Calculated properties

Ca2Ge (011) on a SrBi2O4 (100) substrate by r2SCAN+rVV10 => work of separation 0.666 J/m², shortest distance across 2.27 Å, interface dipole 0.557 eV
Y2WO6 (space group P212121), (010) face, outermost layer Y, subsurface O by r²SCAN => surface energy 1.09 J/m2
La2ScPd2 (space group P4/mbm) by r²SCAN (remark: elastically unstable) => density 7.06 g/cm³
Ti4RuAu (space group P4/mmm), under uniaxial strain of +3.6% in the [001] direction by GGA-PBEsol => volume 15.8 Å³/atom
Na2Ag4PbBr4Cl4 (space group I4/mmm) by r2SCAN+rVV10 => density 5.16 g/cm³, energy above competing phases 49 meV/atom, cohesive energy 3.00 eV/atom
Hf7ZrO16 (space group P1), v_O, Wyckoff site 1a, x = 0.19, y = 0.55, z = 0.4 by r2SCAN with HSE06 band edges (remark: further charges may be stable) => emission width at 300 K (hole capture at charge +1) 0.63 eV
CuZn2IrO6 (space group P21/c) by r2SCAN+U => electrons per atom (filled shells, O 2p) 5.0, band centre from the Fermi level (filled shells, O 2p) -3.70 eV
YAuGa6 (space group P4/mmm) by r²SCAN => elastic constant (C11) 92.4 GPa, elastic constant (C12) 88.9 GPa, elastic constant (C13) 67.2 GPa, elastic constant (C33) 134 GPa, elastic constant (C44) 34.9 GPa, elastic constant (C66) 23.8 GPa
Y2Pd2Cu (space group C2/m) by r²SCAN => unscreened plasma energy of free electrons 3.61 eV, least unscreened plasma energy over polarisations 3.21 eV, lowest plasmon 10.86 eV, plasmonic quality −ε1/ε2 at 633 nm 0.17, sunlight absorbed by an opaque piece 42 %, daylight through a 10 nm film 32 %
Li8CaMg7P8 (space group F-43m) by r2SCANh => density 1.92 g/cm³, energy above competing phases 29 meV/atom
Mg4TeSe2S (space group Pmn21), temperature: 600, bands: hse06, carriers: holes, doping: 19 by strained cells' levels (r2SCAN, without spin-orbit coupling) => holes' deformation potential 2.0 eV
TcO2F (space group Imma) by r²SCAN => absorption of a small sphere in water (400 to 700 nm) 48 μm²/μm³, absorption of a small sphere in water (700 to 1350 nm) 9.5 μm²/μm³
D022 TaPd3, for T = 600 K by r²SCAN (remark: metallic, and in good metals electrons carry most of the heat; by r2SCAN, their part is 74 W/(m K) at 300 K; the lattice part leaves out scattering by electrons, so may be too high) => lattice thermal conductivity 5.0 W/(m K), isotopically pure lattice thermal conductivity 5.0 W/(m K), lattice thermal conductivity in 100 nm grains 4.3 W/(m K), lattice thermal diffusivity 1.8 mm²/s, isochoric heat capacity 2.70 MJ/(m³ K), heat capacity weighted anharmonic linewidth percent of frequency 1.8
CdZn3S3Te (space group P3m1), +1.5% uniaxial strain along [1-100] by HSE => lowest optical phonon at the zone centre (negative if imaginary) 40.40 cm⁻¹
Pd3Au2Sb (space group Cmmm) by r²SCAN => elastic constant (C11) 181 GPa, elastic constant (C12) 107 GPa, elastic constant (C13) 146 GPa, elastic constant (C22) 173 GPa, elastic constant (C23) 155 GPa, elastic constant (C33) 169 GPa
Li4CuNBr2 (space group Immm), (100) face, 7.3 Å slab by HISS+SOC => computed smallest direct gap 2.188 eV